Computed values

formula; symmetry; theory; result
HoInSe2; R-3m, no. 166; r2SCAN+rVV10; "unit cell volume (hexagonal axes) 331.2 Å³; number of formula units Z 3"
Pb2HfNbO6; P4/mmm, no. 123; DFT-PBEsol; "unit cell volume 135.2 Å³; number of atoms in the cell 10"